DFT results

AlPSSe<sub>3</sub> in P1
functional: r2SCAN+D3(BJ)
lowest optical phonon frequency at Γ (imaginary shown as negative): 67.16 1/cm
mean clamped-ion dielectric constant: 5.789
directionally averaged long-wavelength refractive index: 2.406

YLu<sub>3</sub>S<sub>8</sub> in P1, on the lattice of YSc3S8
functional: DFT (r2SCAN)
lowest optical phonon frequency at Γ (imaginary shown as negative): 64.47 1/cm
mean clamped-ion dielectric constant: 6.752
directionally averaged long-wavelength refractive index: 2.598

Na<sub>2</sub>CsNbO<sub>4</sub> in I-42m
functional: MACE-MPA-0 (machine-learned potential)
lowest optical phonon frequency at Γ (imaginary shown as negative): 81.52 1/cm

ordered Rb<sub>0.5</sub>K<sub>1.5</sub>NaAs in P3m1, -3% uniaxial strain along [11-20], other dimensions held
functional: DFT (r2SCAN)
lowest optical phonon frequency at Γ (imaginary shown as negative): 49.14 1/cm

Si<sub>2</sub>CGe in Fmm2
functional: hybrid DFT (HSE06)
lowest optical phonon frequency at Γ (imaginary shown as negative): 161.9 1/cm

Tl<sub>3</sub>AsSe<sub>3</sub> (thallium arsenic selenide) in R3m, at 0.5 GPa
functional: PET-MAD-S 1.6 (machine-learned potential)
lowest optical phonon frequency at Γ (imaginary shown as negative): 23.40 1/cm

V3Cr in P4/mmm, on the lattice of Ta3Cr
functional: SevenNet-l3i5 (machine-learned potential)
lowest optical phonon frequency at Γ (imaginary shown as negative): -112.0 1/cm

spinel lithium molybdate
functional: PET-OMAD-S (machine-learned potential)
lowest optical phonon frequency at Γ (imaginary shown as negative): 183.2 1/cm

antiperovskite Gd<sub>3</sub>AlC
functional: DFT (PBEsol)
lowest optical phonon frequency at Γ (imaginary shown as negative): 56.26 1/cm

KY<sub>2</sub>NbO<sub>6</sub> in R3
functional: MACE-MPA-0 (machine-learned potential)
lowest optical phonon frequency at Γ (imaginary shown as negative): 88.21 1/cm

ZrIr2Zn in P4/mmm, +1.5% biaxial strain in the (110) plane
functional: PET-OMat-S (machine-learned potential)
lowest optical phonon frequency at Γ (imaginary shown as negative): 109.2 1/cm

B<sub>4</sub>PAs<sub>2</sub>Sb in R3m
functional: MACE-MPA-0 (machine-learned potential)
lowest optical phonon frequency at Γ (imaginary shown as negative): 77.11 1/cm

GdTaO4 in P2/c, +1% biaxial strain in the (001) plane
functional: DFT (r2SCAN)
lowest optical phonon frequency at Γ (imaginary shown as negative): 101.8 1/cm

CsSe in P-6m2
functional: DFT (PBEsol)
lowest optical phonon frequency at Γ (imaginary shown as negative): 51.39 1/cm

KLaS2 in R-3m
functional: DFT (PBEsol)
lowest optical phonon frequency at Γ (imaginary shown as negative): 94.69 1/cm
mean clamped-ion dielectric constant: 4.860
directionally averaged long-wavelength refractive index: 2.205
birefringence n<sub>∥</sub> − n<sub>⊥</sub> relative to the optic axis: -0.311

CdAc<sub>2</sub>O<sub>4</sub> in I4/mmm
functional: DFT (r2SCAN)
lowest optical phonon frequency at Γ (imaginary shown as negative): -120.4 1/cm

Cd2Zn2S3Se in R3m
functional: PET-OMAD-S (machine-learned potential)
lowest optical phonon frequency at Γ (imaginary shown as negative): 35.16 1/cm
directionally averaged lattice thermal conductivity κ<sub>L</sub> at 300 K: 8.279 W/m·K
300 K lattice thermal conductivity (LTC) transverse to the c axis: 9.227 W/m·K
κ<sub>ph</sub> ∥ c at 300 K: 6.383 W/m·K
directionally averaged lattice thermal conductivity at 300 K without isotope scattering: 8.601 W/m·K

In3Ga5Se5S3 in P3m1, at 1 GPa
functional: HSE06+D3(BJ)
lowest optical phonon frequency at Γ (imaginary shown as negative): 17.85 1/cm

Mg<sub>2</sub>CoSn in P6<sub>3</sub>/mmc
functional: hybrid DFT (HSE06)
lowest optical phonon frequency at Γ (imaginary shown as negative): 85.25 1/cm

CuPd3Au2Sn8 in Pm
functional: PET-OMat-S (machine-learned potential)
lowest optical phonon frequency at Γ (imaginary shown as negative): 27.04 1/cm

Se<sub>5</sub>S<sub>3</sub> in P1, at 8 GPa
functional: rVV10
lowest optical phonon frequency at Γ (imaginary shown as negative): 38.60 1/cm

TaW<sub>4</sub>Ti in Cmm2
functional: EAM (force field)
lowest optical phonon frequency at Γ (imaginary shown as negative): 46.47 1/cm

AlBAs2 in R3m, -1% uniaxial strain along [1-100]
functional: DFT (r2SCAN)
lowest optical phonon frequency at Γ (imaginary shown as negative): 95.31 1/cm

InGa<sub>2</sub>P<sub>3</sub> in I-4m2, -1.2% biaxial strain in the (001) plane
functional: PET-OMat-S (machine-learned potential)
lowest optical phonon frequency at Γ (imaginary shown as negative): 70.77 1/cm
directionally averaged lattice thermal conductivity κ<sub>L</sub> at 300 K: 44.96 W/m·K
300 K lattice thermal conductivity (LTC) transverse to the c axis: 50.83 W/m·K
directionally averaged lattice thermal conductivity at 300 K without isotope scattering: 46.86 W/m·K

Ag<sub>3</sub>GaP<sub>2</sub>O<sub>8</sub> in C2/m
functional: DFT (PBEsol)
lowest optical phonon frequency at Γ (imaginary shown as negative): -91.81 1/cm
mean clamped-ion dielectric constant: 4.209
directionally averaged long-wavelength refractive index: 2.052

Cu<sub>2</sub>SiS<sub>2</sub>Te in Imm2, at 4 GPa
functional: DFT (r2SCAN)
lowest optical phonon frequency at Γ (imaginary shown as negative): 68.12 1/cm

LiAg<sub>2</sub>Si in Fm-3m, on the lattice of LiCu2Si
functional: hybrid DFT (HSE06)
lowest optical phonon frequency at Γ (imaginary shown as negative): 176.3 1/cm

RbVCl<sub>3</sub> in P6<sub>3</sub>/mmc, on the lattice of CsVCl3
functional: MACE-MPA-0 (machine-learned potential)
lowest optical phonon frequency at Γ (imaginary shown as negative): 20.85 1/cm

Sc4As3S in Cmmm, +2% biaxial strain in the (001) plane, other dimensions held
functional: hybrid DFT (HSE06)
lowest optical phonon frequency at Γ (imaginary shown as negative): 109.9 1/cm

Fe<sub>2</sub>O<sub>3</sub> (ferric oxide) in R-3c
functional: DFT (r2SCAN)
remark: doubtful: the run may have ended in a false, metastable or unconverged electronic or spin state
lowest optical phonon frequency at Γ (imaginary shown as negative): -591.4 1/cm

NiCu<sub>2</sub>Sn<sub>2</sub> in P-6m2, +3.6% shear strain between [1-100] and [0001]
functional: MACE-MPA-0 (machine-learned potential)
lowest optical phonon frequency at Γ (imaginary shown as negative): 68.26 1/cm

Co<sub>2</sub>NiGe<sub>2</sub> in R3m, +0.8% uniaxial strain along [11-20]
functional: DFT (r2SCAN)
lowest optical phonon frequency at Γ (imaginary shown as negative): 128.4 1/cm